DFT results

HSE06 run on cubic CaThF₆ (space group Fm3̄m, no. 225) finished: conventional cell volume = 727.0 Å³, number of formula units Z = 4
PET-OMat-S (machine-learned potential) run on orthorhombic PtPdSi₂ (space group Pmn2₁, no. 31) finished: conventional cell volume = 121.7 Å³, number of formula units Z = 2